AMSET without the carriers' screening of phonons (r2SCAN's bands fitted to HSE06's, with spin-orbit coupling) gives Ag₂AuSn₅P₆ [I4̄2m] (temperature: 900, bands: hse06, carriers: electrons, doping: 19) an n-type carrier mobility at 900 K computed with AMSET of 67 cm²/(V s), an AMSET-calculated n-type mobility at 900 K along the axis with the second-highest mobility of 64 cm²/(V s), a relative contribution of polar optical phonons to electron scattering in the pure crystal at 900 K of 90 %, a polar optical phonon scattering rate of electrons in the pure crystal at 900 K of 55.6 per ps, a μe (n = 10¹⁹ cm⁻³, 900 K, AMSET) of 55 cm²/(V s) and an electrical conductivity at an electron concentration of 10¹⁹ cm⁻³ and 900 K (AMSET) of 89 S/cm.